DFT results

DFT (r2SCAN) predicts that trigonal ordered In0.5Al0.5N [P3m1] has a lattice constant a of 3.309 Å and a lattice constant c of 5.457 Å. DFT (r2SCAN) gives cubic CoPtSi [F-43m] a lattice constant a of 5.467 Å.